Simulation summary

* ZnBa$_2$Sb$_2$ [Ibam]: r2SCAN+rVV10 degree of elongation of the equilibrium particle shape 1.15, equilibrium morphology flatness 1.22, Wulff area ratio A$_{hkl}$/A$_{total}$ for the dominant form 31 %, weighted surface energy of the Wulff shape 0.549 J m⁻², 5 nm particle formation energy -0.914 eV per atom, sphericity of the equilibrium crystal shape 0.90
* Ba3Nb2O7 [I4/mmm]: r2SCAN+rVV10 degree of elongation of the equilibrium particle shape 1, equilibrium morphology flatness 1.846, Wulff area ratio A$_{hkl}$/A$_{total}$ for the dominant form 47 %, weighted surface energy of the Wulff shape 1.04 J m⁻², 5 nm particle formation energy -3.003 eV per atom, sphericity of the equilibrium crystal shape 0.85
* SnZn$_2$GeP$_4$ [I$\bar{4}$]: r2SCAN+rVV10 degree of elongation of the equilibrium particle shape 1.058, equilibrium morphology flatness 1, Wulff area ratio A$_{hkl}$/A$_{total}$ for the dominant form 24 %, weighted surface energy of the Wulff shape 1.04 J m⁻², 5 nm particle formation energy -0.097 eV per atom, sphericity of the equilibrium crystal shape 0.97